At the GGA-PBEsol level, TlCdBiCl<sub>6</sub> (P312) (remark: doubtful) shows an electron effective mass of 1.05 mₑ.
At the r²SCAN level, Zr<sub>4</sub>AgZn<sub>3</sub> (P4/mmm) shows a Drude plasma energy ħΩ_p of 3.13 eV, an rms band velocity at the Fermi level of 2.60 ×10⁵ m/s, a ρ<sub>0</sub> × λ of 14.7 ×10⁻¹⁶ Ω m², a minimum plasma frequency of 3.00 eV, a max. plasma freq. of 3.19 eV and a ρλ product along the best axis of 13.6 ×10⁻¹⁶ Ω m².
At the r2SCAN+rVV10 level, AuAg<sub>3</sub>In (R3m) shows a density of states within about 0.4 eV of the Fermi energy of 0.300 states/eV per atom.
At the r2SCAN+rVV10 with HSE06 band edges level, hexagonal Dy(10-10) on tetragonal Ba<sub>2</sub>OTe(001) (remark: this method failed a lab check: a barrier's change between two metals on one substrate; 4f levels left out) shows an electron injection barrier of -0.17 eV and a hole injection barrier of 2.58 eV.